Within HSE06+D3, hexagonal La2O2S is found to have a volume of the conventional unit cell of 95.15 Å³, a number of atoms in the cell of 5 and a volume per atom of 19.03 Å³.

Within PBE+D3(BJ), 2H beta-GaSe is found to have a volume of the conventional unit cell (8 atoms) of 196.2 Å³.

K3Ag3Sb2 (potassium silver antimonide) (No. 166) was studied in PBEsol, where its volume of the conventional unit cell (hexagonal axes, Z = 3) equals 717.0 Å³.

intermetallic NiIrSn4 (No. 123) was studied in r2SCAN, where its volume of the conventional unit cell (6 atoms) equals 124.4 Å³.

Within LDA, intermetallic PdCu3 (No. 194) is found to have a volume of the conventional unit cell of 94.75 Å³, a number of atoms in the cell of 8 and a volume per atom of 11.84 Å³.

LiSn3Te4 (I4/mmm) was studied in r²SCAN+rVV10, where its volume of the conventional unit cell equals 473.9 Å³ and its number of atoms in the cell equals 16.

Within PET-OMat-S (machine-learned potential), intermetallic La9Ru2Sn3 (No. 164) is found to have a volume of the conventional unit cell (14 atoms) of 454.5 Å³ and a volume per atom of 32.46 Å³.

tetragonal TiPbO3 was studied in PBEsol, where its volume of the conventional unit cell (Z = 1) equals 62.94 Å³.

Within r2SCAN, Ba3GaN (Pnma) is found to have a volume of the conventional unit cell of 667.6 Å³ and a number of formula units Z of 4.

Hf6C5S (C2/m) was studied in r2SCAN, where its volume of the conventional unit cell (24 atoms) equals 319.0 Å³.

MgPd6Pt (Fm-3m) was studied in r2SCAN, where its volume of the conventional unit cell equals 479.0 Å³ and its number of formula units Z equals 4.

ScFe10Si2 (scandium iron silicide) (No. 71) was studied in r2SCAN, where its volume of the conventional unit cell equals 324.7 Å³ and its number of formula units Z equals 2.

Al4La4SeS (No. 12) was studied in HISS, where its volume of the conventional unit cell equals 522.2 Å³ and its number of atoms in the cell equals 20.

Within PET-OMAD-S (machine-learned potential), Zn4Li4AsP3 (No. 215) is found to have a volume of the conventional unit cell of 187.4 Å³, a number of formula units Z of 1 and a volume per atom of 15.62 Å³.

Within PET-MAD-S 1.6+D3(BJ) (machine-learned potential), MgCdHgS3 (C2221) is found to have a volume of the conventional unit cell (Z = 4) of 582.9 Å³ and a volume per atom of 24.29 Å³.

Within r2SCAN, NaAgC2 (sodium silver carbide) (No. 187) is found to have a volume of the conventional unit cell of 87.32 Å³ and a number of formula units Z of 1.

intermetallic FePd3Ag (No. 63) was studied in PBEsol, where its volume of the conventional unit cell equals 289.7 Å³ and its number of atoms in the cell equals 20.

Within r2SCAN, intermetallic ZrTiIr (No. 62) is found to have a volume of the conventional unit cell (Z = 4) of 220.4 Å³.

Within PBEsol+D3(BJ), cubic AlSb is found to have a volume of the conventional unit cell (Z = 4) of 225.9 Å³ and a volume per atom of 28.24 Å³.

Within PBE, Co3NiSi8 (R-3m) is found to have a volume of the conventional unit cell (hexagonal axes, Z = 3) of 464.4 Å³.

Within PET-OMat-S+D3(BJ) (machine-learned potential), wurtzite MgO is found to have a volume of the conventional unit cell of 47.46 Å³ and a number of atoms in the cell of 4.

PbAg7P3S12 (No. 14) was studied in BLYP (remark: it relaxed far from the starting structure), where its volume of the conventional unit cell (Z = 4) equals 2364 Å³ and its volume per atom equals 25.70 Å³.

Within r²SCAN+U, SrFe2F6 (Fddd) is found to have a volume of the conventional unit cell of 1071 Å³ and a number of atoms in the cell of 72.

ZrN (zirconium nitride) (No. 194) was studied in PBEsol, where its volume of the conventional unit cell (4 atoms) equals 47.20 Å³.